| formula | space group | theory | result |
|---|---|---|---|
| Rb3CmBr6 | P2_1/c | r2SCAN+rVV10 | calculated smallest direct gap 3.99 eV |
| Br8 Li2 Sn3 | C2/m | HSE06 | calculated smallest direct gap 3.14 eV; calculated Eg (with SOC) 3.09 eV; calculated SOC-corrected minimum direct gap 3.09 eV |